{"formula": "MgNi2O5", "sg": "Cmcm", "xc": "r2SCAN+U", "occupation n_3d per Ni atom": 8.1, "occupied Ni 3d band centre relative to EF [eV]": -3.83, "occupation n_2p per O atom": 4.8, "occupied O 2p band centre relative to EF [eV]": -4.18}
{"formula": "Al4Pd4Ca3", "sg": "I-43m", "xc": "r2SCAN", "occupation n_4d per Pd atom": 9.5, "occupied Pd 4d band centre relative to EF [eV]": -3.42, "occupation n_3p per Al atom": 2.4, "occupied Al 3p band centre relative to EF [eV]": -2.85}
{"formula": "Cs2HgSn3Br8", "sg": "R3m", "xc": "r2SCAN+rVV10", "occupation n_5p per Cs atom": 6.0, "normalized first moment of the occupied Cs 5p projected density of states about the VBM [eV]": -7.98, "occupation n_5d per Hg atom": 10, "normalized first moment of the occupied Hg 5d projected density of states about the VBM [eV]": -4.51, "occupation n_5s per Sn atom": 2.0, "normalized first moment of the occupied Sn 5s projected density of states about the VBM [eV]": -4.91}
{"formula": "AlGaZn4Pt2", "sg": "P-6m2", "xc": "r2SCAN", "occupation n_4p per Ga atom": 2.8, "occupied Ga 4p band centre relative to EF [eV]": -3.97, "occupation n_3p per Al atom": 2.8, "occupied Al 3p band centre relative to EF [eV]": -3.98}
{"formula": "AlLa6Ge2", "sg": "Immm", "xc": "r2SCAN", "occupation n_4s per Ge atom": 1.3, "occupied Ge 4s band centre relative to EF [eV]": -8.06, "occupation n_4p per Ge atom": 2.8, "occupied Ge 4p band centre relative to EF [eV]": -2.03}
{"formula": "C3H7O2N", "sg": "P-1", "xc": "r2SCAN+rVV10", "occupation n_2p per C atom": 2.6, "normalized first moment of the occupied C 2p projected density of states about the VBM [eV]": -4.16, "occupation n_1s per H atom": 0.7, "normalized first moment of the occupied H 1s projected density of states about the VBM [eV]": -4.74, "occupation n_2p per O atom": 4.6, "normalized first moment of the occupied O 2p projected density of states about the VBM [eV]": -2.94}
{"formula": "CoFrF6", "sg": "P-1", "xc": "r2SCAN+U", "occupation n_3d per Co atom": 6.5, "normalized first moment of the occupied Co 3d projected density of states about the VBM [eV]": -4.80, "occupation n_2p per F atom": 5.5, "normalized first moment of the occupied F 2p projected density of states about the VBM [eV]": -1.81}
{"formula": "Ti6GaSb", "sg": "Pm-3", "xc": "r2SCAN", "occupation n_5s per Sb atom": 1.5, "occupied Sb 5s band centre relative to EF [eV]": -10.76, "occupation n_5p per Sb atom": 3.8, "occupied Sb 5p band centre relative to EF [eV]": -4.16}